Simulation summary

1. LiCa7Ge3H3 (space group Pnma, #62), Na(Ca), Wyckoff 8d, x = 0.09, y = 0.11, z = 0.94: r²SCAN with HSE06 band edges number of unpaired electrons (q = 0) 1, number of unpaired electrons (q = -1) 0.00
2. Rb3PdH5 (space group P4/mbm, #127), Ca(Rb), site multiplicity 4, Wyckoff letter h, frac. coords 0.18 0.68 0.5: r²SCAN with HSE06 band edges (remark: further charges may be stable) number of unpaired electrons (q = +1) 0.00, number of unpaired electrons (q = 0) 1
3. Ag2MgSnS4 (space group P-42m), N on S's site: r²SCAN with HSE06 band edges number of unpaired electrons (q = 0) 1, number of unpaired electrons (q = -1) 0.00
4. MgCdSi2P4 (space group I-4), Co on Mg's site: r²SCAN with HSE06 band edges number of unpaired electrons (q = +1) 2, number of unpaired electrons (q = 0) 3, number of unpaired electrons (q = -1) 2
5. BaCaMgAsP (space group Cmc21), C on P's site: r²SCAN+rVV10 with HSE06 band edges number of unpaired electrons (q = 0) 1, number of unpaired electrons (q = -1) 0.00
6. GeIrSe (space group P21), Br on Se's site, site 2a at 0.34 0.26 0.94: r²SCAN with HSE06 band edges number of unpaired electrons (q = +1) 0.00, number of unpaired electrons (q = 0) 1, number of unpaired electrons (q = -1) 0.00
7. RbYS2 (space group R-3m), interstitial S: r²SCAN+rVV10 with HSE06 band edges number of unpaired electrons (q = +2) 0.00, number of unpaired electrons (q = +1) 1, number of unpaired electrons (q = 0) 0.00, number of unpaired electrons (q = -2) 0.00
8. Na2PdP2O7 (space group C2/c, #15), Pd(Na): r²SCAN with HSE06 band edges number of unpaired electrons (q = 0) 1
9. Al4SiO8 (space group C2/m, #12), Si(i): r²SCAN with HSE06 band edges number of unpaired electrons (q = +4) 0.00, number of unpaired electrons (q = +2) 0.00, number of unpaired electrons (q = 0) 0.00, number of unpaired electrons (q = -1) 1, number of unpaired electrons (q = -2) 0.00
10. chalcopyrite CuBSe2, Mg(Cu): r²SCAN with HSE06 band edges number of unpaired electrons (q = +1) 0.00, number of unpaired electrons (q = 0) 1
11. SrCuSeF (space group P4/nmm, #129), La(Sr): r²SCAN with HSE06 band edges (remark: further charges may be stable) number of unpaired electrons (q = +1) 0.00, number of unpaired electrons (q = 0) 1
12. cubic double perovskite barium magnesium tungstate, Mg(Ba): r²SCAN with HSE06 band edges number of unpaired electrons (q = +2) 0.00, number of unpaired electrons (q = +1) 1, number of unpaired electrons (q = 0) 0.00
13. magnesium arsenide (space group Ia-3, #206), Li(Mg): r²SCAN with HSE06 band edges (remark: further charges may be stable) number of unpaired electrons (q = 0) 1, number of unpaired electrons (q = -1) 0.00
14. KInBr3 (space group P-3), Se on Br's site, site 6g at 0.09 0.39 0.12: r²SCAN+rVV10 with HSE06 band edges number of unpaired electrons (q = +3) 0.00, number of unpaired electrons (q = +2) 1, number of unpaired electrons (q = +1) 0.00, number of unpaired electrons (q = 0) 1, number of unpaired electrons (q = -1) 0.00
15. wurtzite AlN (space group P63mc), Au on Al's site: r²SCAN with HSE06 band edges number of unpaired electrons (q = +2) 2, number of unpaired electrons (q = +1) 3, number of unpaired electrons (q = 0) 2, number of unpaired electrons (q = -1) 1, number of unpaired electrons (q = -2) 0.00
16. tetragonal rutile stannic oxide, Ni(Sn): r²SCAN with HSE06 band edges number of unpaired electrons (q = +2) 0.00, number of unpaired electrons (q = 0) 0.00, number of unpaired electrons (q = -1) 1, number of unpaired electrons (q = -2) 2
17. Li7TaO6 (space group R3, #146), Ti(Ta): r²SCAN with HSE06 band edges number of unpaired electrons (q = +1) 2, number of unpaired electrons (q = 0) 1, number of unpaired electrons (q = -1) 0.00, number of unpaired electrons (q = -2) 1
18. Rb2CuTaSe4 (space group Fddd, #70), v(Se): r²SCAN+rVV10 with HSE06 band edges (remark: further charges may be stable) number of unpaired electrons (q = +1) 1, number of unpaired electrons (q = 0) 0.00
19. Mg2Cd3TeS4 (space group I-4m2), N on S's site, site 4f at 0 0.5 0.64: r²SCAN+rVV10 with HSE06 band edges (remark: further charges may be stable) number of unpaired electrons (q = 0) 1, number of unpaired electrons (q = -1) 0.00
20. Y2ZnSe4 (space group Fd-3m), V on Zn's site: r²SCAN+rVV10 with HSE06 band edges (remark: further charges may be stable) number of unpaired electrons (q = +1) 2
21. Sr2Bi2O7 (space group Imma, #74), O(i): r²SCAN with HSE06 band edges number of unpaired electrons (q = +2) 0.00, number of unpaired electrons (q = +1) 1, number of unpaired electrons (q = 0) 0.00
22. calcium gallate (space group Pna21, #33), O(i): r²SCAN with HSE06 band edges number of unpaired electrons (q = +2) 2, number of unpaired electrons (q = +1) 1, number of unpaired electrons (q = 0) 0.00, number of unpaired electrons (q = -1) 1, number of unpaired electrons (q = -2) 0.00
23. La4Si2O7Se3 (space group I41/amd, #141), lanthanum-site vanadium, site multiplicity 16, Wyckoff letter h, frac. coords 0 0.01 0.33: r²SCAN with HSE06 band edges number of unpaired electrons (q = 0) 2, number of unpaired electrons (q = -1) 3, number of unpaired electrons (q = -2) 4
24. lithium orthoniobate (space group I-43m, #217), Mg(Li): r²SCAN with HSE06 band edges (remark: further charges may be stable) number of unpaired electrons (q = +1) 0.00, number of unpaired electrons (q = 0) 1